| formula | space group | theory | remark | mixing enthalpy with respect to I4/m Ba2SrFeO6 and I4/m Ca2SrFeO6 [meV atom⁻¹] |
|---|---|---|---|---|
| Ba3CaSr2Fe2O12 | P-4 | DFT (PBEsol) | doubtful: the cell and its end members may not have kept one structure | 16.73 |